With r²SCAN, we obtain for HfVPt6 [P4/mmm] a distance to the convex hull of 16 meV/atom, a cohesive energy of 6.46 eV per atom, an electronic density of states at the Fermi level N(EF) of 0.47 per eV per atom, a Sommerfeld parameter γ from the bare DOS at EF of 8.88 mJ/(mol K²), a crystallographic density Dx of 18.75 g/cm^3 and a spin-orbit-corrected formation energy per atom of -0.799 eV per atom. With r²SCAN, we obtain for Li2CeSnS4 [No. 10] a distance to the convex hull of 79 meV/atom, a cohesive energy of 4.20 eV per atom, an electronic density of states at the Fermi level N(EF) of 0.76 per eV per atom, a Sommerfeld parameter γ from the bare DOS at EF of 14.24 mJ/(mol K²), a crystallographic density Dx of 3.95 g/cm^3 and a spin-orbit-corrected formation energy per atom of -1.419 eV per atom. Calculations on Tl2AgTeO6 [R3] with r²SCAN yield a distance to the convex hull of 74 meV/atom, a cohesive energy of 3.41 eV per atom, an electronic density of states at the Fermi level N(EF) of 0.22 per eV per atom, a Sommerfeld parameter γ from the bare DOS at EF of 5.1 mJ/(mol K²), a crystallographic density Dx of 8.45 g/cm^3 and a spin-orbit-corrected formation energy per atom of -0.748 eV per atom. With r²SCAN, we obtain for YIrSi2 [No. 63] a distance to the convex hull of 25 meV/atom, a cohesive energy of 6.15 eV per atom, an electronic density of states at the Fermi level N(EF) of 0.40 per eV per atom, a Sommerfeld parameter γ from the bare DOS at EF of 3.76 mJ/(mol K²), a crystallographic density Dx of 7.83 g/cm^3 and a spin-orbit-corrected formation energy per atom of -1.000 eV per atom. Calculations on Y3Mg2In4 [C2/m] with r²SCAN yield a distance to the convex hull of 41 meV/atom, a cohesive energy of 3.33 eV per atom, an electronic density of states at the Fermi level N(EF) of 0.50 per eV per atom, a Sommerfeld parameter γ from the bare DOS at EF of 10.71 mJ/(mol K²) and a crystallographic density Dx of 5.69 g/cm^3. With r²SCAN, we obtain for HfCu2As2 [No. 164] a distance to the convex hull of 10 meV/atom, a cohesive energy of 4.47 eV per atom, an electronic density of states at the Fermi level N(EF) of 0.12 per eV per atom, a Sommerfeld parameter γ from the bare DOS at EF of 1.40 mJ/(mol K²), a crystallographic density Dx of 8.94 g/cm^3 and a spin-orbit-corrected formation energy per atom of -0.493 eV per atom. Calculations on TaMn2Pt8 [C2/m] with r²SCAN yield a distance to the convex hull of 90 meV/atom, a cohesive energy of 6.02 eV per atom, an electronic density of states at the Fermi level N(EF) of 0.71 per eV per atom, a Sommerfeld parameter γ from the bare DOS at EF of 18.5 mJ/(mol K²), a crystallographic density Dx of 18.32 g/cm^3 and a spin-orbit-corrected formation energy per atom of -0.560 eV per atom. With r²SCAN, we obtain for Sc3Fe2Si3 [No. 63] a distance to the convex hull of 4 meV/atom, a cohesive energy of 5.10 eV per atom, an electronic density of states at the Fermi level N(EF) of 0.35 per eV per atom, a Sommerfeld parameter γ from the bare DOS at EF of 6.64 mJ/(mol K²) and a crystallographic density Dx of 4.29 g/cm^3. Calculations on Rb3Pb2NpSe6 [No. 12] with r2SCAN+rVV10 yield a distance to the convex hull of 0.0 meV/atom, a cohesive energy of 3.70 eV per atom, an electronic density of states at the Fermi level N(EF) of 0.31 per eV per atom, a Sommerfeld parameter γ from the bare DOS at EF of 8.6 mJ/(mol K²), a crystallographic density Dx of 5.99 g/cm^3 and a spin-orbit-corrected formation energy per atom of -1.177 eV per atom. With r²SCAN, we obtain for 3R-AgNiO2 [R-3m] a distance to the convex hull of 0.0 meV/atom, a cohesive energy of 4.11 eV per atom, an electronic density of states at the Fermi level N(EF) of 0.41 per eV per atom, a Sommerfeld parameter γ from the bare DOS at EF of 3.84 mJ/(mol K²) and a crystallographic density Dx of 7.29 g/cm^3. With r²SCAN, we obtain for Sc12PdIn3 [No. 123] a distance to the convex hull of 73 meV/atom, a cohesive energy of 4.07 eV per atom, an electronic density of states at the Fermi level N(EF) of 0.80 per eV per atom, a Sommerfeld parameter γ from the bare DOS at EF of 30.1 mJ/(mol K²) and a crystallographic density Dx of 4.57 g/cm^3. Calculations on ScPd3Ga2 [P-3m1] with r²SCAN yield a distance to the convex hull of 44 meV/atom, a cohesive energy of 4.45 eV per atom, an electronic density of states at the Fermi level N(EF) of 0.40 per eV per atom, a Sommerfeld parameter γ from the bare DOS at EF of 5.64 mJ/(mol K²) and a crystallographic density Dx of 8.99 g/cm^3.